Task: estimate the DFT-PBEsol result for copper gallium oxide (CuGaO2) (R3m, rhombohedral).
Answer: unit-cell volume (hexagonal axes) 142.0 Å³ and number of formula units Z 3

Q: What does MACE-MPA-0 (machine-learned potential) give for IrPt2NiSi4 (Pm)?
A: The unit cell volume is 114.8 Å³ and the number of formula units Z is 1.